Computed values

[HSE06 with spin-orbit coupling where it matters, at 300 K] SnCaLi2S4 in I-42m: HSE06 electron DOS mass = 0.51 m₀